Calculated properties

Formula & Symmetry & Case & Method & Remark & Result \\
\hline
PbCd5Te6 & R3 & - & LDA & - & lowest zone-centre optic mode frequency (negative when imaginary) 23.19 1/cm \\
GaFe$_{7}$ & #139 & - & MACE-MPA-0 (machine-learned potential) & - & lowest zone-centre optic mode frequency (negative when imaginary) 152.4 1/cm \\
CoMnLaP$_{2}$ & #119 & - & PBEsol & - & lowest zone-centre optic mode frequency (negative when imaginary) 129.7 1/cm \\
NiCu3In2 & P-3m1 & - & r2SCAN & - & lowest zone-centre optic mode frequency (negative when imaginary) 77.21 1/cm \\
Bi$_{3}$CdN & #221 & - & r2SCAN & - & lowest zone-centre optic mode frequency (negative when imaginary) -192.6 1/cm \\
Ti$_{3}$ZnLi$_{2}$O$_{8}$ & #198 & -0.8% biaxial strain in the (001) plane & PBEsol & - & lowest zone-centre optic mode frequency (negative when imaginary) 94.95 1/cm; mean electronic dielectric constant ε$_{∞}$ 5.003; polarization-averaged long-wavelength refractive index 2.237 \\
YLu3O8 & Cm & - & MACE-MPA-0 (machine-learned potential) & - & lowest zone-centre optic mode frequency (negative when imaginary) 88.77 1/cm \\
CsCo2P2 & I4/mmm & -0.8% uniaxial strain along [001] & PBEsol & - & lowest zone-centre optic mode frequency (negative when imaginary) 77.54 1/cm \\
Cu$_{3}$N & #221 & +2.4% biaxial strain in the (110) plane, other dimensions held & PBEsol+U & - & lowest zone-centre optic mode frequency (negative when imaginary) 86.61 1/cm \\
CuNiLaCa & #38 & - & SevenNet-0 (machine-learned potential) & - & lowest zone-centre optic mode frequency (negative when imaginary) 64.14 1/cm \\
FeSi-type RuGe & - & +1% uniaxial strain along [110] & SevenNet-0 (machine-learned potential) & - & lowest zone-centre optic mode frequency (negative when imaginary) 64.48 1/cm \\
HfTi2Au & P4/mmm & on the lattice of HfZr2Au & HSE06 & - & lowest zone-centre optic mode frequency (negative when imaginary) 30.21 1/cm \\
Ni$_{5}$Sb & #65 & - & HSE06 & - & lowest zone-centre optic mode frequency (negative when imaginary) 138.5 1/cm \\
TlLiCl$_{2}$ & #63 & on the lattice of LiTlBr2 & r2SCAN & - & lowest zone-centre optic mode frequency (negative when imaginary) -30.97 1/cm; mean electronic dielectric constant ε$_{∞}$ 3.060; polarization-averaged long-wavelength refractive index 1.749 \\
LaCoAl5 & P4/mmm & at 4.5 GPa & MACE-MPA-0 (machine-learned potential) & - & lowest zone-centre optic mode frequency (negative when imaginary) 127.7 1/cm \\
TiW2Ge2 & P4/mbm & - & PET-MAD-S 1.6 (machine-learned potential) & - & lowest zone-centre optic mode frequency (negative when imaginary) -33.85 1/cm \\
Al$_{2}$CuMn & #123 & - & PBEsol & - & lowest zone-centre optic mode frequency (negative when imaginary) 180.8 1/cm \\
SrRhSn & P4/nmm & - & SevenNet-l3i5 (machine-learned potential) & - & lowest zone-centre optic mode frequency (negative when imaginary) -38.57 1/cm \\
Al$_{3}$In$_{3}$P$_{5}$As & #8 & on the lattice of In3Al3P5Sb & PBEsol & - & lowest zone-centre optic mode frequency (negative when imaginary) 57.42 1/cm \\
HgMn$_{2}$Mg$_{3}$S$_{6}$ & #156 & - & HSE06 & not the ground state & lowest zone-centre optic mode frequency (negative when imaginary) 28.21 1/cm \\
SnInSb & #216 & - & r2SCAN & - & lowest zone-centre optic mode frequency (negative when imaginary) 59.72 1/cm \\
L12 PtFe$_{3}$ & - & -1.5% biaxial strain in the (111) plane & PBEsol & - & lowest zone-centre optic mode frequency (negative when imaginary) 148.4 1/cm \\
K3Ta2NbO9 & P-3m1 & - & r2SCAN & - & lowest zone-centre optic mode frequency (negative when imaginary) -115.1 1/cm; mean electronic dielectric constant ε$_{∞}$ 5.178; polarization-averaged long-wavelength refractive index 2.276; signed birefringence (n$_{ε}$ − n$_{ω}$) -0.003 \\
MgCa$_{3}$F$_{8}$ & #71 & - & PBEsol & - & lowest zone-centre optic mode frequency (negative when imaginary) 48.54 1/cm; mean electronic dielectric constant ε$_{∞}$ 2.125; polarization-averaged long-wavelength refractive index 1.458 \\